{"formula": "orthorhombic Au3Ag4", "sg": "#71", "xc": "r²SCAN", "volume of the unit cell (14 atoms) [Å³]": 243.4}
{"formula": "tetragonal Li2SrRu2O7", "sg": "#139", "xc": "r²SCAN", "conventional cell volume (24 atoms) [Å³]": 261.1}
{"formula": "Sc6O5", "sg": "C2/m", "xc": "MACE-MPA-0 (machine-learned potential)", "conventional cell volume (22 atoms) [Å³]": 275.7, "volume per atom [Å³]": 12.53}
{"formula": "monoclinic HfSnS2Se2", "sg": "#8", "xc": "r2SCAN+rVV10", "volume of the unit cell [Å³]": 295.1, "number of formula units Z": 2}
{"formula": "orthorhombic Sn3Ge2", "sg": "#74", "xc": "DFT-LDA", "unit cell volume (20 atoms) [Å³]": 567.7, "volume per atom [Å³]": 28.39}
{"formula": "In2FeNiO6", "sg": "C2/c", "xc": "PBE+U", "volume of the unit cell [Å³]": 452.0, "number of atoms in the cell": 40}
{"formula": "VCo3", "sg": "I4/mmm", "xc": "GGA-PBEsol", "unit cell volume [Å³]": 84.57, "number of formula units Z": 2}
{"formula": "monoclinic C3H12GaP", "sg": "#11", "xc": "r2SCAN+rVV10", "conventional cell volume (Z = 2) [Å³]": 331.8, "volume per atom [Å³]": 9.760}
{"formula": "Co2VO5", "sg": "P-1", "xc": "r²SCAN", "unit cell volume [Å³]": 151.2, "number of formula units Z": 2}
{"formula": "rhombohedral La4SeSI4", "sg": "#166", "xc": "optB86b-vdW", "volume of the unit cell (hexagonal axes, 30 atoms) [Å³]": 1033}
{"formula": "tetragonal Ta4W", "sg": "#87", "xc": "GGA-PBEsol", "unit-cell volume [Å³]": 172.2, "number of atoms in the cell": 10}
{"formula": "triclinic Li7In", "sg": "#2", "xc": "DFT-LDA", "conventional cell volume (Z = 1) [Å³]": 141.8}
{"formula": "WN", "sg": "P63/mmc", "xc": "optB88-vdW", "unit cell volume (4 atoms) [Å³]": 40.98}
{"formula": "monoclinic NaAsS2", "sg": "#15", "xc": "r²SCAN", "unit cell volume (Z = 4) [Å³]": 359.2}
{"formula": "orthorhombic HfZrNi4B4", "sg": "#65", "xc": "PET-MAD-S 1.6 (machine-learned potential)", "unit cell volume [Å³]": 204.4, "number of atoms in the cell": 20}
{"formula": "triclinic C16H13ClO3S", "sg": "#2", "xc": "r2SCAN+rVV10", "volume of the unit cell [Å³]": 694.3, "number of formula units Z": 2}
{"formula": "monoclinic Sr2Pd2Sb", "sg": "#15", "xc": "r2SCAN+rVV10", "volume of the conventional unit cell [Å³]": 494.0, "number of formula units Z": 4}
{"formula": "cubic BeHg3S4", "sg": "#215", "xc": "HSE", "conventional cell volume [Å³]": 179.3, "number of formula units Z": 1, "volume per atom [Å³]": 22.42}
{"formula": "tetragonal Sr3CaS2O2", "sg": "#123", "xc": "AM05", "cell volume V [Å³]": 175.2, "number of atoms in the cell": 8}
{"formula": "Sn3O", "sg": "R32", "xc": "GGA-PBEsol", "cell volume V (hexagonal axes, Z = 12) [Å³]": 1055}
{"formula": "rock-salt KCl", "sg": "Fm-3m", "xc": "DFT-LDA", "cell volume (Z = 4) [Å³]": 223.8}
{"formula": "hexagonal TiSiC2", "sg": "#186", "xc": "GGA-PBEsol", "unit-cell volume [Å³]": 185.5, "number of formula units Z": 4}
{"formula": "BaPtSnGe2", "sg": "I4mm", "xc": "AM05", "unit cell volume (Z = 2) [Å³]": 229.3}
{"formula": "monoclinic Si2B2O7", "sg": "#5", "xc": "r²SCAN", "volume of the unit cell [Å³]": 245.3, "number of formula units Z": 2}